Computed values

r2SCAN gives TaWIr$_{2}$ intermetallic (#47) a real part of the dielectric function at 633 nm of 12 and an imaginary part of the dielectric function at 633 nm of 22.
HSE06 with r²SCAN's spin-orbit shift predicts that a vertical SnS/Bi$_{2}$Se$_{3}$ heterostructure of monolayers (remark: unreliable, as it has next to no gap) has a calculated band gap E$_{g}$ of Bi$_{2}$Se$_{3}$ of 0.915 eV and a calculated band gap E$_{g}$ of SnS of 2.13 eV.
r²SCAN+D4 predicts that HfTaSe (hafnium tantalum selenide) (#129) has a sliding energy barrier of 7.20 meV Å⁻² and an energy barrier for interlayer sliding at the more resistant gap if two exist of 7.20 meV Å⁻².
r2SCAN predicts that CuIn$_{5}$Se$_{8}$ (copper indium selenide) (#111) has a phonon thermal conductivity κ$_{ph}$ in the direction where it is highest, from the Boltzmann equation with r2SCAN at 300 K of 3.72 W/m-K.
r2SCAN gives Ba$_{2}$Pd$_{6}$ZnBi intermetallic (#12) a Ba-5d N(E$_{F}$) per eV per Ba atom of 0.23, a Pd-4d N(E$_{F}$) per eV per Pd atom of 0.31, a Zn-3d N(E$_{F}$) per eV per Zn atom of 0.011, a Bi-6s N(E$_{F}$) per eV per Bi atom of 0.039 and a Bi-6p N(E$_{F}$) per eV per Bi atom of 1.05.
r²SCAN+rVV10 predicts that Ba$_{6}$TeSe$_{2}$S$_{3}$ (#12) (remark: without LO-TO splitting) has a highest optical phonon frequency at Γ of 198 cm⁻¹.
SG4 gives Bi-site Sn in SrCuBi intermetallic (#187) (1 in every 8 substituted) a substitution energy of 0.2 eV.
r²SCAN+rVV10 gives Fr$_{2}$TlBr$_{3}$ (francium thallium bromide) (#12) a ΔE$_{hull}$ of 61 meV atom⁻¹, a ρ of 5.52 g/cm³ and a formation energy E$_{f}$ calculated with spin–orbit coupling (SOC) of -1.557 eV atom⁻¹.
r2SCAN gives NiIrTe$_{6}$ (nickel iridium telluride) (#148) an interband part of Im ε(ω) at a photon energy of 0.5 eV of 67, an interband part of Im ε(ω) at a photon energy of 0.75 eV of 65, an interband part of Im ε(ω) at a photon energy of 1 eV of 59, an interband part of Im ε(ω) at a photon energy of 1.25 eV of 40, an interband part of Im ε(ω) at a photon energy of 1.5 eV of 34 and an interband part of Im ε(ω) at a photon energy of 2 eV of 25.
HSE06 gives Al-site Si in gahnite (ZnAl$_{2}$O$_{4}$) an ε(+/0) − E$_{v}$ of 5.92 eV and an E$_{c}$ − ε(+/0) of 0.07 eV.
r²SCAN + spin-orbit coupling predicts that CsRb3Ag2P2 (Pm) has a spin splitting ΔE$_{VB}$ of 0.00 meV, a spin-orbit-induced spin splitting in the conduction band of 0.00 meV and a conduction-band spin-splitting coefficient α of 0.11 eV Å.
r2SCAN gives Sc$_{4}$Pt$_{5}$Ag intermetallic (#123) a stiffness matrix element C$_{11}$ of 205 GPa, a stiffness matrix element C$_{12}$ of 154 GPa, a stiffness matrix element C$_{13}$ of 107 GPa, a stiffness matrix element C$_{33}$ of 247 GPa, a stiffness matrix element C$_{44}$ of 59.1 GPa and a stiffness matrix element C$_{66}$ of 81.1 GPa.